Calculated properties

Compound, Space group, Method, Remark, Result
monoclinic PrDyYb2S6, P2_1/m, hybrid DFT (HSE06), 4f moments left out, magnitude of the largest Yb magnetic moment within atomic spheres 0.97 μ_B
Li6FeO4, P42/nmc, hybrid DFT (HSE06), -, magnitude of the largest Fe magnetic moment within atomic spheres 3.29 μ_B
trigonal NiIrCl6, P-31c, hybrid DFT (HSE06), -, magnitude of the largest Ni magnetic moment within atomic spheres 1.66 μ_B; magnitude of the largest Ir magnetic moment within atomic spheres 0.58 μ_B
Cu2CdB2O6, P21/c, hybrid DFT (HSE06), -, magnitude of the largest Cu magnetic moment within atomic spheres 0.75 μ_B; magnitude of the largest O magnetic moment within atomic spheres 0.15 μ_B